First-principles data

| formula | space group | theory | remark | result |
|---|---|---|---|---|
| Ti₂MoCu | P4/mmm, No. 123 | r²SCAN | doubtful | Drude plasma energy (along c) 4.745 eV |
| SrNiCuAl | R3m, No. 160 | r²SCAN | doubtful | Drude plasma energy (along c) 2.783 eV; resistivity times mean free path, ρλ (along c) 35.26 10⁻¹⁶ Ω m² |